First-principles data

SrAgIn2 (R3m) by GGA-PBEsol → direction-averaged ρλ 17.62 10⁻¹⁶ Ω m², product of resistivity and electron mean free path in the ab plane 16.41 10⁻¹⁶ Ω m², out-of-plane (c-axis) ρλ product 20.69 10⁻¹⁶ Ω m², ν (Hill average) 0.301, longitudinal sound speed in the polycrystalline material 3.271 km/s, polycrystalline shear wave velocity 1.744 km/s
NiSb2 (Pnnm) by r²SCAN (remark: doubtful: two programs disagree under PBEsol) → direction-averaged ρλ 14.70 10⁻¹⁶ Ω m²
Lu2PtAg (P4/mmm) by GGA-PBEsol → direction-averaged ρλ 9.328 10⁻¹⁶ Ω m², product of resistivity and electron mean free path in the ab plane 9.246 10⁻¹⁶ Ω m², out-of-plane (c-axis) ρλ product 9.498 10⁻¹⁶ Ω m², ν (Hill average) 0.343, longitudinal sound speed in the polycrystalline material 3.418 km/s, polycrystalline shear wave velocity 1.670 km/s
ScZn2Si (P4/mmm) by GGA-PBEsol → direction-averaged ρλ 13.14 10⁻¹⁶ Ω m², product of resistivity and electron mean free path in the ab plane 11.83 10⁻¹⁶ Ω m², out-of-plane (c-axis) ρλ product 16.89 10⁻¹⁶ Ω m², ν (Hill average) 0.213, longitudinal sound speed in the polycrystalline material 5.919 km/s, polycrystalline shear wave velocity 3.576 km/s